- V2MoCr3 [Cmmm]: DFT-r2SCAN ⟨V_Bader⟩(V) 11.3 Å3, ⟨V_Bader⟩(Mo) 16.7 Å3, ⟨V_Bader⟩(Cr) 13.0 Å3
- Ag2CoPdF6 [P-1]: r2SCAN+U ⟨V_Bader⟩(Ag) 18.4 Å3, ⟨V_Bader⟩(Co) 8.9 Å3, ⟨V_Bader⟩(Pd) 15.3 Å3, ⟨V_Bader⟩(F) 11.9 Å3
- Mg₃ZnO₄ [Pmmm, orthorhombic]: DFT-r2SCAN ⟨V_Bader⟩(Mg) 4.5 Å3, ⟨V_Bader⟩(Zn) 8.5 Å3, ⟨V_Bader⟩(O) 13.3 Å3
- Cs₂Ca₃Br₈ [C2/m, monoclinic]: r2SCAN+rVV10 ⟨V_Bader⟩(Cs) 39.3 Å3, ⟨V_Bader⟩(Ca) 13.8 Å3, ⟨V_Bader⟩(Br) 43.7 Å3
- U₂Mo [Fmmm, orthorhombic]: DFT-r2SCAN ⟨V_Bader⟩(U) 19.3 Å3, ⟨V_Bader⟩(Mo) 17.9 Å3
- Cs₃Nb₂Se₁₁ [P2₁/c, monoclinic]: r2SCAN+rVV10 ⟨V_Bader⟩(Cs) 38.9 Å3, ⟨V_Bader⟩(Nb) 13.4 Å3, ⟨V_Bader⟩(Se) 34.2 Å3
- NaAg₂PSe₄ [I4̄2m, tetragonal]: r2SCAN+rVV10 ⟨V_Bader⟩(Na) 11.3 Å3, ⟨V_Bader⟩(Ag) 22.9 Å3, ⟨V_Bader⟩(P) 14.9 Å3, ⟨V_Bader⟩(Se) 31.7 Å3
- Pt12Ga3Ge [P4/mmm]: DFT-r2SCAN ⟨V_Bader⟩(Pt) 16.4 Å3, ⟨V_Bader⟩(Ga) 10.2 Å3, ⟨V_Bader⟩(Ge) 11.8 Å3
- C13H13N [P21]: r2SCAN+rVV10 ⟨V_Bader⟩(C) 9.6 Å3, ⟨V_Bader⟩(H) 6.5 Å3, ⟨V_Bader⟩(N) 16.2 Å3
- SrLaIrO₆ [P3̄1c, trigonal]: DFT-r2SCAN ⟨V_Bader⟩(Sr) 17.8 Å3, ⟨V_Bader⟩(La) 19.6 Å3, ⟨V_Bader⟩(Ir) 10.2 Å3, ⟨V_Bader⟩(O) 15.4 Å3
- Ca₂Rh₃P₂ [C2/m, monoclinic]: DFT-r2SCAN ⟨V_Bader⟩(Ca) 13.2 Å3, ⟨V_Bader⟩(Rh) 20.0 Å3, ⟨V_Bader⟩(P) 18.0 Å3
- Sr₃Y₄S₈ [C2/m, monoclinic]: r2SCAN+rVV10 ⟨V_Bader⟩(Sr) 17.5 Å3, ⟨V_Bader⟩(Y) 15.6 Å3, ⟨V_Bader⟩(S) 32.0 Å3
- Sr₄CaTa₃O₁₂ [Im3̄m, cubic]: DFT-r2SCAN ⟨V_Bader⟩(Sr) 17.2 Å3, ⟨V_Bader⟩(Ca) 9.8 Å3, ⟨V_Bader⟩(Ta) 9.2 Å3, ⟨V_Bader⟩(O) 14.0 Å3
- Sr₃Ti₂O₆ [Immm, orthorhombic]: r2SCAN+U ⟨V_Bader⟩(Sr) 16.5 Å3, ⟨V_Bader⟩(Ti) 10.3 Å3, ⟨V_Bader⟩(O) 14.2 Å3
- SmFeC₂ [Amm2, orthorhombic]: DFT-r2SCAN ⟨V_Bader⟩(Sm) 16.9 Å3, ⟨V_Bader⟩(Fe) 12.7 Å3, ⟨V_Bader⟩(C) 11.4 Å3
- Tl₃IrCl₆ [P2₁/c, monoclinic]: r2SCAN+rVV10 ⟨V_Bader⟩(Tl) 30.2 Å3, ⟨V_Bader⟩(Ir) 14.8 Å3, ⟨V_Bader⟩(Cl) 28.0 Å3